Computed values

With r²SCAN+rVV10, we obtain for Fr2NaTmCl6 (francium sodium thulium chloride) [Fm-3m, #225] (remark: 4f levels left out) a hull distance of 0.0 meV per atom, a density ρ of 4.70 g/cm^3 and a formation energy per atom including spin-orbit coupling of -2.526 eV per atom.
With DFT-r2SCAN, we obtain for HfAs2O7 [P21/c] a hull distance of 0.0 meV per atom, a crystal binding energy relative to isolated atoms of 5.28 eV per atom, a density ρ of 4.68 g/cm^3 and a formation energy per atom including spin-orbit coupling of -2.075 eV per atom.
With DFT-r2SCAN, we obtain for Ba2InO3Br [P4/nmm] a hull distance of 0.0 meV per atom, a crystal binding energy relative to isolated atoms of 4.82 eV per atom and a density ρ of 6.06 g/cm^3.
Calculations on Y2GeBr2 [P-3m1, #164] with r²SCAN+rVV10 yield a hull distance of 0.0 meV per atom, a crystal binding energy relative to isolated atoms of 4.84 eV per atom and a density ρ of 4.73 g/cm^3.
With r²SCAN+rVV10, we obtain for C8H12Cl6N4O2Re [P2_1/c, #14] a hull distance of 196 meV per atom, a crystal binding energy relative to isolated atoms of 4.40 eV per atom, a density ρ of 2.44 g/cm^3 and a formation energy per atom including spin-orbit coupling of -0.443 eV per atom.
Calculations on Ag4SF [P-1, #2] with DFT-r2SCAN yield a hull distance of 29 meV per atom, a crystal binding energy relative to isolated atoms of 3.01 eV per atom and a density ρ of 7.85 g/cm^3.
Calculations on Na2DyTmSe4 (sodium dysprosium thulium selenide) [P2/m, #10] with r²SCAN+rVV10 (remark: 4f levels left out) yield a hull distance of 1 meV per atom and a density ρ of 5.83 g/cm^3.
With r²SCAN+rVV10, we obtain for CsYMgS3 (cesium yttrium magnesium sulfide) [Cmcm, #63] a hull distance of 40 meV per atom, a crystal binding energy relative to isolated atoms of 4.67 eV per atom and a density ρ of 3.39 g/cm^3.
With DFT-r2SCAN, we obtain for GdCN2Cl [P2_1/m, #11] a hull distance of 0.0 meV per atom, a crystal binding energy relative to isolated atoms of 5.87 eV per atom and a density ρ of 5.29 g/cm^3.
Calculations on RbLiUCl6 (rubidium lithium uranium chloride) [P-31c, #163] with r²SCAN+U yield a hull distance of 4 meV per atom and a density ρ of 3.10 g/cm^3.
Calculations on Na3UNp2S6 [C2/m] with DFT-r2SCAN yield a hull distance of 1 meV per atom, a crystal binding energy relative to isolated atoms of 4.80 eV per atom, a density ρ of 5.59 g/cm^3 and a formation energy per atom including spin-orbit coupling of -1.803 eV per atom.
With DFT-r2SCAN, we obtain for Ba2SrWO6 [R-3] a hull distance of 0.0 meV per atom, a crystal binding energy relative to isolated atoms of 6.08 eV per atom, a density ρ of 6.73 g/cm^3 and a formation energy per atom including spin-orbit coupling of -2.989 eV per atom.
With DFT-r2SCAN, we obtain for Be2BaGe2O7 [Pmn2_1, #31] a hull distance of 0.0 meV per atom, a crystal binding energy relative to isolated atoms of 5.64 eV per atom and a density ρ of 4.82 g/cm^3.
Calculations on Mn2AtBr3 [P-3m1] with r²SCAN+U+rVV10 yield a hull distance of 0.0 meV per atom, a density ρ of 5.20 g/cm^3 and a formation energy per atom including spin-orbit coupling of -1.045 eV per atom.
Calculations on Rb11O5Br [C2/m, #12] with r²SCAN+rVV10 yield a hull distance of 73 meV per atom, a crystal binding energy relative to isolated atoms of 2.62 eV per atom and a density ρ of 3.86 g/cm^3.
With DFT-r2SCAN, we obtain for K2SrF4 (potassium strontium fluoride) [Pbam, #55] a hull distance of 42 meV per atom, a crystal binding energy relative to isolated atoms of 4.45 eV per atom and a density ρ of 3.04 g/cm^3.
With r²SCAN+U, we obtain for V2O4F [Cc, #9] a hull distance of 61 meV per atom and a density ρ of 3.09 g/cm^3.
Calculations on C11H12O5 [Cc] with r²SCAN+rVV10 yield a hull distance of 268 meV per atom, a crystal binding energy relative to isolated atoms of 4.86 eV per atom and a density ρ of 1.52 g/cm^3.
With r²SCAN+U+rVV10, we obtain for GaCoBrCl4 [P-1, #2] a hull distance of 50 meV per atom and a density ρ of 3.15 g/cm^3.
With r²SCAN+rVV10, we obtain for RbHg2AuCl8 [P-1] a hull distance of 52 meV per atom, a crystal binding energy relative to isolated atoms of 2.35 eV per atom, a density ρ of 4.53 g/cm^3 and a formation energy per atom including spin-orbit coupling of -0.966 eV per atom.
With DFT-r2SCAN, we obtain for CuLaCaSe2S [Cmcm, #63] a hull distance of 74 meV per atom, a crystal binding energy relative to isolated atoms of 4.78 eV per atom and a density ρ of 4.99 g/cm^3.
With r²SCAN+rVV10, we obtain for Ca2Ba2P2S [I4/mmm, #139] a hull distance of 208 meV per atom, a crystal binding energy relative to isolated atoms of 4.18 eV per atom and a density ρ of 3.45 g/cm^3.
With DFT-r2SCAN, we obtain for DySrIO6 [P-31c, #163] (remark: 4f levels left out) a hull distance of 0.0 meV per atom, a density ρ of 5.71 g/cm^3 and a formation energy per atom including spin-orbit coupling of -2.077 eV per atom.
With DFT-r2SCAN, we obtain for CuCdZnF6 (copper cadmium zinc fluoride) [P-31c, #163] a hull distance of 42 meV per atom, a crystal binding energy relative to isolated atoms of 3.57 eV per atom and a density ρ of 5.18 g/cm^3.